{"compound": "Ga2Rh2Mg", "space_group": "P4/mbm", "method": "DFT-r2SCAN", "absorption of a small sphere in water (400 to 700 nm) [μm²/μm³]": 17, "absorption of a small sphere in water (700 to 1350 nm) [μm²/μm³]": 7.3}
{"compound": "Pu2Na2O7", "space_group": "P2_1/m", "method": "r²SCAN+U", "magnetic moment [μB per atom]": 0.00}
{"compound": "AlCuSeS", "space_group": "I2_12_12_1", "system": "fluorine dopant on a selenium site (F_Se)", "method": "r²SCAN with HSE06 band edges", "transition level above valence band (+1/-1) [eV]": 1.77, "transition level below conduction band (+1/-1) [eV]": 0.86}
{"compound": "MgTl2KF5", "space_group": "Immm", "method": "DFT-r2SCAN", "electrons per atom (filled shells, F 2p)": 5.7, "band centre from the valence band top (filled shells, F 2p) [eV]": -2.25}
{"compound": "Co4NbSc", "space_group": "F-43m", "system": "+1% biaxial strain in the (110) plane", "method": "DFT-PBEsol", "remark": "without LO-TO splitting", "highest zone-center phonon [cm⁻¹]": 344}
{"compound": "Cd3BeMg2Te6", "space_group": "P3m1", "method": "PET-MAD-S 1.6 (machine-learned potential)", "shear modulus (Hill average) [GPa]": 13.44, "Young's modulus (Hill average) [GPa]": 36.13, "elastic constant C11 [GPa]": 58.03, "elastic constant C12 [GPa]": 28.43, "elastic constant C13 [GPa]": 25.65, "elastic constant C33 [GPa]": 73.69}
{"compound": "Ga2MgTe4", "space_group": "I422", "system": "at 2 GPa", "method": "DFT-HSE06", "theoretical band gap [eV]": 0.19}
{"compound": "(601)-oriented Cr2MoV8 surface", "space_group": "C2/m", "method": "DFT-r2SCAN", "surface energy [J/m²]": 2.61}